First-principles data

BaAgAuGeSe$_{4}$ [C2], mobile electrons; r²SCAN+SOC (remark: The undoped crystal's own electrons and holes change the coefficient by 10 μV/K or more up to 10¹⁸ per cm³ at 600 K and up to 10¹⁹ at 900 K, and the second set's often at heavier doping and lower temperature too. Those values hang on the gap, and on giving electrons and holes the same relaxation time. r2SCAN usually makes a gap too narrow. HSE06 gives these bands a gap of 0.81 eV); Seebeck coefficient S at T = 600 K and doping concentration 1e+18 cm⁻³ -244 μV K⁻¹; Seebeck coefficient S at T = 600 K and doping concentration 1e+19 cm⁻³ -312 μV K⁻¹; Seebeck coefficient S at T = 600 K and doping concentration 1e+20 cm⁻³ -146 μV K⁻¹; Seebeck coefficient S at T = 600 K and doping concentration 1e+21 cm⁻³ -74 μV K⁻¹
T-yttrium orthotantalate, positive charge carriers (holes); HSE06+SOC; Seebeck coefficient S at T = 600 K and doping concentration 1e+18 cm⁻³ 804 μV K⁻¹; Seebeck coefficient S at T = 600 K and doping concentration 1e+19 cm⁻³ 606 μV K⁻¹; Seebeck coefficient S at T = 600 K and doping concentration 1e+20 cm⁻³ 408 μV K⁻¹; Seebeck coefficient S at T = 600 K and doping concentration 1e+21 cm⁻³ 213 μV K⁻¹
Ca$_{6}$Si$_{2}$NF [Fm-3m], mobile electrons; HSE06+SOC; Seebeck coefficient S at T = 600 K and doping concentration 1e+18 cm⁻³ -455 μV K⁻¹; Seebeck coefficient S at T = 600 K and doping concentration 1e+19 cm⁻³ -266 μV K⁻¹; Seebeck coefficient S at T = 600 K and doping concentration 1e+20 cm⁻³ -111 μV K⁻¹
K$_{2}$Cu$_{2}$ThS$_{4}$ [C2/m], positive charge carriers (holes); r²SCAN+SOC (remark: The undoped crystal's own electrons and holes change the coefficient by 10 μV/K or more up to 10¹⁸ per cm³ at 900 K, and the second set's often at heavier doping and lower temperature too. Those values hang on the gap, and on giving electrons and holes the same relaxation time. r2SCAN usually makes a gap too narrow. HSE06 gives these bands a gap of 1.95 eV); Seebeck coefficient S at T = 600 K and doping concentration 1e+18 cm⁻³ 680 μV K⁻¹; Seebeck coefficient S at T = 600 K and doping concentration 1e+19 cm⁻³ 482 μV K⁻¹; Seebeck coefficient S at T = 600 K and doping concentration 1e+20 cm⁻³ 284 μV K⁻¹; Seebeck coefficient S at T = 600 K and doping concentration 1e+21 cm⁻³ 86 μV K⁻¹